First-principles data

## MgCuAu3 (C2/c)
DFT-r2SCAN results
minimum copper–gold bond distance d_min: 2.71 angstrom
minimum magnesium–gold bond distance d_min: 2.75 angstrom